Task: estimate the r2SCAN meta-GGA result for La2PdCu3 in Fmmm, #69.
Answer: conventional cell volume 1013 Å³ and number of atoms in the cell 48

Task: estimate the r2SCAN meta-GGA result for potassium hexafluorostannate(IV) in P31c, #159.
Answer: volume of the unit cell 292.1 Å³, number of atoms in the cell 18 and volume per atom 16.23 Å³

Q: What does DFT (PBEsol) give for CsLiO in Cmcm, #63 (remark: doubtful)?
A: The cell volume (12 atoms) is 303.5 Å³.

Q: What does DFT (PBEsol) give for Zr5N4 in I4/m?
A: The unit cell volume (18 atoms) is 237.1 Å³ and the volume per atom is 13.17 Å³.

Task: estimate the r2SCAN meta-GGA result for CaTlInCl4 in Cm.
Answer: unit cell volume 431.6 Å³, number of formula units Z 2 and volume per atom 30.83 Å³

Q: What does r2SCAN meta-GGA give for Sr2H3I in P-3m1?
A: The cell volume V (6 atoms) is 119.2 Å³ and the volume per atom is 19.87 Å³.

Task: estimate the r2SCAN+rVV10 result for double perovskite Cs2NaScCl6 in Fm-3m.
Answer: unit cell volume 1124 Å³ and number of atoms in the cell 40

Task: estimate the DFT (PBEsol) result for Ti2MoAl in P4/mmm, #123.
Answer: unit-cell volume (Z = 1) 62.69 Å³